First-principles data

Zr2VN (Immm) by PET-MAD-S 1.6 (machine-learned potential) => lowest optical-branch frequency at the BZ center (negative for an imaginary mode) 150.4 cm⁻¹
cubic Hf<sub>2</sub>RuCu (Fm-3m, no. 225), uniaxially strained by +1.6% along [110], zero transverse strain by r2SCAN => lowest optical-branch frequency at the BZ center (negative for an imaginary mode) 105.3 cm⁻¹
β-Ag<sub>2</sub>CdI<sub>4</sub> (I-42m, no. 121), +2.4% biaxial strain parallel to (100) by vdW-DF-cx => lowest optical-branch frequency at the BZ center (negative for an imaginary mode) 24.38 cm⁻¹
cubic CaLiYIn (F-43m, no. 216), lattice parameters set to CaLiScIn values by HSE12s+SOC => lowest optical-branch frequency at the BZ center (negative for an imaginary mode) 133.0 cm⁻¹
tetragonal In<sub>4</sub>PN<sub>2</sub>Sb (P-4m2, no. 115) by HSE06 => lowest optical-branch frequency at the BZ center (negative for an imaginary mode) 36.94 cm⁻¹
NaLi3B2F10 (C2/m), +1% biaxial strain in the (001) plane, other dimensions held by PET-OMat-S (machine-learned potential) => lowest optical-branch frequency at the BZ center (negative for an imaginary mode) -101.9 cm⁻¹
tetragonal ZnIn<sub>6</sub>SnN<sub>8</sub> (P-42m, no. 111) by r2SCAN => lowest optical-branch frequency at the BZ center (negative for an imaginary mode) 90.98 cm⁻¹
A15 Nb<sub>3</sub>Au, -1.5% biaxial strain parallel to (111) by HISS => lowest optical-branch frequency at the BZ center (negative for an imaginary mode) 75.33 cm⁻¹
orthorhombic Li<sub>2</sub>H<sub>4</sub>O<sub>2</sub>BrI (Pmm2, no. 25), uniaxially strained by +1% along [001], zero transverse strain by r2SCAN+D3(BJ) => lowest optical-branch frequency at the BZ center (negative for an imaginary mode) 45.18 cm⁻¹, mean clamped-ion dielectric constant 3.012, directionally averaged long-wavelength refractive index 1.736
CoPtSe4 (P2/m), +3% uniaxial strain along [010] by rVV10 => lowest optical-branch frequency at the BZ center (negative for an imaginary mode) 105.0 cm⁻¹
rutile NbO<sub>2</sub>, P = 2.5 GPa by PBEsol => lowest optical-branch frequency at the BZ center (negative for an imaginary mode) 100.8 cm⁻¹
Mo2InSn3 (Fmm2) by PBEsol => lowest optical-branch frequency at the BZ center (negative for an imaginary mode) 98.19 cm⁻¹
tetragonal Cd<sub>2</sub>CuInS<sub>4</sub> (I-42m, no. 121) by PBEsol => lowest optical-branch frequency at the BZ center (negative for an imaginary mode) 61.22 cm⁻¹, lattice thermal conductivity (κ<sub>xx</sub> + κ<sub>yy</sub> + κ<sub>zz</sub>)/3 at 300 K 9.829 W m⁻¹ K⁻¹, phonon thermal conductivity κ<sub>ph</sub> in the plane normal to c at 300 K 9.870 W m⁻¹ K⁻¹, κ<sub>ph</sub> ∥ c at 300 K 9.749 W m⁻¹ K⁻¹, isotropic average of the lattice thermal conductivity tensor at 300 K in the absence of isotopic disorder 10.06 W m⁻¹ K⁻¹
rhombohedral Ca<sub>3</sub>Al<sub>2</sub>Te<sub>6</sub> (R3, no. 146), -2% biaxial strain parallel to (0001) by PBEsol => lowest optical-branch frequency at the BZ center (negative for an imaginary mode) 31.25 cm⁻¹
tetragonal In<sub>2</sub>GaAl<sub>2</sub>P<sub>5</sub> (I-4m2, no. 119) by r2SCAN => lowest optical-branch frequency at the BZ center (negative for an imaginary mode) 61.70 cm⁻¹, mean clamped-ion dielectric constant 8.586, directionally averaged long-wavelength refractive index 2.930
rhombohedral YC (R-3m, no. 166), lattice parameters set to YB values by HSE03 => lowest optical-branch frequency at the BZ center (negative for an imaginary mode) -452.5 cm⁻¹